| formula | space group | method | result |
|---|---|---|---|
| BePbTe4Zn2 | #156 | DFT-r2SCAN | volume of the conventional unit cell (Z = 1) 244.9 Å³; volume per atom 30.62 Å³ |
| alpha-Fe2O3 | R-3c | DFT-r2SCAN | unit cell volume (hexagonal axes) 298.8 Å³; number of formula units Z 6 |
| RhPb2 | I4/mcm | DFT-r2SCAN | conventional cell volume (12 atoms) 265.9 Å³; volume per atom 22.16 Å³ |
| Ag3CuNi | #8 | DFT-r2SCAN | conventional cell volume (Z = 2) 147.1 Å³; volume per atom 14.71 Å³ |
| Mg4Sr3Y | #123 | DFT-HSE06 | conventional cell volume 277.4 Å³; number of atoms in the cell 8 |
| ordered Mg0.5Cd0.5SiP2 | #7 | HSEsol | cell volume V 331.5 Å³; number of atoms in the cell 16 |
| SrHfO3 | R-3 | DFT-r2SCAN | unit-cell volume (hexagonal axes, Z = 6) 443.8 Å³; volume per atom 14.79 Å³ |
| CGeMn3 | #221 | DFT-r2SCAN | volume of the conventional unit cell (Z = 1) 63.90 Å³; volume per atom 12.78 Å³ |
| BrNiO3Sr2 | #129 | PET-OMat-S (machine-learned potential) | cell volume (14 atoms) 251.4 Å³ |
| Ag2CdGeSeTe3 | #8 | SG4 | volume of the unit cell 474.3 Å³; number of formula units Z 2 |
| KSeO2F (potassium fluoroselenite) | #11 | DFT-r2SCAN | volume of the conventional unit cell 183.4 Å³; number of atoms in the cell 10 |
| AlRe2Zn | #99 | DFT-r2SCAN | unit-cell volume (4 atoms) 56.52 Å³; volume per atom 14.13 Å³ |
| Ge3Pd4Sr2Zn | #115 | DFT-PBEsol | unit cell volume (10 atoms) 192.4 Å³ |
| ClNbSe | #186 | optB86b-vdW | unit-cell volume 125.1 Å³; number of formula units Z 2 |
| Au9CuNi2 | Cmmm | DFT-PBEsol | unit cell volume (24 atoms) 370.0 Å³ |
| Cd5HgS4Se2 | P-3m1 | DFT-PBEsol | cell volume (Z = 1) 247.7 Å³ |
| NbCoAl | Amm2 | PET-OMat-S (machine-learned potential) | cell volume (24 atoms) 340.3 Å³; volume per atom 14.18 Å³ |
| zinc blende copper(I) bromide | - | DFT-r2SCAN | volume of the conventional unit cell 181.0 Å³; number of formula units Z 4 |
| chalcopyrite silver aluminium selenide | - | DFT-r2SCAN | volume of the conventional unit cell 393.1 Å³; number of formula units Z 4; volume per atom 24.57 Å³ |
| ordered MgAuIn0.5Ga0.5 | #115 | DFT-r2SCAN | unit cell volume 126.7 Å³; number of atoms in the cell 6; volume per atom 21.11 Å³ |
| Ca3Pt5Zn6 | #59 | DFT-r2SCAN | cell volume (28 atoms) 501.8 Å³; volume per atom 17.92 Å³ |
| AsS2Se3Zr4 | #12 | DFT-r2SCAN | unit cell volume (20 atoms) 459.3 Å³ |
| Ag2LiO6Sc3 | #12 | MACE-MPA-0 (machine-learned potential) | volume of the unit cell (Z = 2) 335.5 Å³ |
| Ta9Mn2Os4 | Cmm2 | DFT-PBE | unit-cell volume 976.8 Å³; number of atoms in the cell 60; volume per atom 16.28 Å³ |